Calculated properties

compound, space group, theory, remark, result
O₁₁Sr₄Zr₄, "P1, no. 1", r2SCAN, -, Fröhlich coupling constant α for electrons 2.44; binding energy of the electron polaron 163 meV; e⁻ polaron eff. mass 1.9 m₀; hole Fröhlich parameter α_h 2.72; hole polaron binding energy 185 meV
Lu₂Mn₂O₃Se₂, "I4/mmm, no. 139", HSE06, not the ground state; doubtful: it includes the strain energy of another functional's geometry, formation enthalpy -2.23 eV/atom